First-principles data

orthorhombic Sr2ZnAsP in No. 36
functional: r²SCAN+rVV10
phonon entropy S_ph(50 K): 21.0 J/(mol K)
phonon entropy S_ph(100 K): 66.0 J/(mol K)
phonon entropy S_ph(200 K): 136.0 J/(mol K)
phonon entropy S_ph(298 K): 182.0 J/(mol K)
phonon entropy S_ph(600 K): 267.0 J/(mol K)
phonon entropy S_ph(1000 K): 330.0 J/(mol K)

L10 PdHg
functional: DFT-r2SCAN
phonon entropy S_ph(50 K): 16.6 J/(mol K)
phonon entropy S_ph(100 K): 41.2 J/(mol K)
phonon entropy S_ph(200 K): 72.8 J/(mol K)
phonon entropy S_ph(298 K): 92.0 J/(mol K)
phonon entropy S_ph(600 K): 126.6 J/(mol K)
phonon entropy S_ph(1000 K): 152.0 J/(mol K)